orthorhombic MnS₂ (manganese disulphide) in Pnnm was studied in PBEsol, where its conventional cell volume (6 atoms) equals 80.82 Å³. Within r2SCAN, orthorhombic Sc₄NiSi₈ in Pmm2 is found to have a conventional cell volume of 211.0 Å³, a number of atoms in the cell of 13 and a volume per atom of 16.23 Å³.